A Cr dopant on a Mo site (next to 3 S and 3 Se) in triclinic TaMoS₃Se (#1) (1 in 4) was studied in rVV10, where its mean density of states in a window of roughly ±0.4 eV centred on E_F equals 0.475 states/eV per atom, its spin polarisation of the electronic states near the Fermi level equals -12.01 %, its total magnetic moment per cell equals 1.277 Bohr magnetons and its largest local magnetic moment (spin contribution) equals 1.448 Bohr magnetons. Mg on Ga's site in Ga2Te3 (Cc) (site 4a at 0 0.09 0, in the growth that favours it most) was studied in r²SCAN+rVV10 with HSE06 band edges, where its ΔE_f(q = 0) with the Fermi energy at the VBM equals 0.82 eV and its ΔE_f(q = -1) with the Fermi energy at the VBM equals 0.84 eV. hexagonal LaZrZn₆ (#187) was studied in DFT-PBEsol, where its elastic modulus C33 equals 150.1 GPa, its elastic modulus C44 equals 35.54 GPa, its VRH Poisson's ratio equals 0.363, its longitudinal sound speed in the polycrystalline material equals 4.087 km/s, its shear sound speed (polycrystalline) equals 1.893 km/s and its Debye temperature (elastic) equals 243.2 K. Gd2Ge2O7 (P41212) (at 300 K) was studied in DFT (r2SCAN), where its κ_lat (a axis) equals 3.2 W/(m·K), its κ_L along b equals 3.2 W/(m·K) and its κ_ph ∥ c equals 3.6 W/(m·K). monoclinic CuMgCl₄ (#14) was studied in r²SCAN+rVV10 shifted to the HSE06 gap, where its long-wavelength refractive index equals 1.86, its clamped-ion dielectric permittivity ε(∞) equals 3.44, its refractive index n (λ = 589 nm) equals 1.93, its long-wavelength birefringence equals 0.082, its Δn(589 nm) equals 0.094 and its Abbe value equals 10. rhombohedral K₂BaMo₂O₈ (#166) (start: HSE06) was studied in G0W0@HSE06, where its min. E_g^dir (G0W0, HSE06 start) equals 7.78 eV and its minimum direct gap minus fundamental gap (G0W0 on HSE06) equals 0.17 eV. the cubic BP(110)/cubic ZnSe(110) interface was studied in r²SCAN+rVV10, where its work of separation equals 0.92 J m-2, its minimum interfacial distance equals 2.09 angstrom and its interface dipole (ID) equals 0.76 eV. tetragonal Rb₂CeCoO₄ (#82) was studied in r²SCAN+U, where its E_f equals -2.17 eV atom⁻¹. tetragonal MnAl₄ (#87) (double counting: fixed, kelvin: 600) was studied in r²SCAN+DMFT at 600 K with a fixed double counting, where its relative DMFT spectral weight of the magnetic ions at the poorer gap edge (taken as 0 for no gap or a gap set by a wide band) equals 0.00 %. Within DFT (r2SCAN), trigonal Zr₄As₃P (#164) is found to have an absorption cross section per particle volume (C_abs/V) for a small sphere immersed in water, 400 to 700 nm of 16 μm²/μm³ and an absorption cross section per particle volume (C_abs/V) for a small sphere immersed in water, 700 to 1350 nm of 5.7 μm²/μm³. Within r²SCAN+rVV10, P6/mmm LaZn5(10-10) on P-3m1 Er2O2Se(0001) is found to have a minimum interfacial distance of 2.08 angstrom and an interface dipole (ID) of 1.03 eV. Within DFT (r2SCAN), the (001) surface of AgRu2(P2O7)2 (P-1) (ending in half a plane of AgRu over O) is found to have a scalar surface stress ½ Tr f (positive if tensile) of -0.5 N/m. Within r²SCAN + SOC, Ag2GeTe3 (Cmc21) (remark: The undoped crystal's own electrons and holes change the coefficient by 10 μV/K or more up to 10¹⁸ per cm³ at 300 K, up to 10¹⁹ at 600 K and up to 10²⁰ at 900 K, and the second set's often at heavier doping and lower temperature too. Those values, of which some even have their sign reversed, hang on the gap, and on giving electrons and holes the same relaxation time. r2SCAN usually makes a gap too narrow. HSE06 gives these bands a gap of 0.44 eV) is found to have a Seebeck coefficient at zero doping and 300 K with 1/τ(E) ∝ DOS(E) of -230 uV/K, a Seebeck coefficient at zero doping and 600 K with 1/τ(E) ∝ DOS(E) of -135 uV/K and a Seebeck coefficient at zero doping and 900 K with 1/τ(E) ∝ DOS(E) of -92 uV/K. Within hybrid DFT (HSE06), Zn3Al2S6 (C2) is found to have a magnetic moment of 0.00 μ_B/atom. Within r²SCANh, HoGa31O48 (P1) (remark: 4f levels left out) is found to have a calculated band-gap energy of 4.20 eV. Within hybrid DFT (HSE06), La on Sr's site in Sr2(CN2)Cl2 (C2/m) is found to have a trap level E_t − E_v (−/+) of 4.46 eV and a trap depth E_c − E_t (−/+) of 1.00 eV.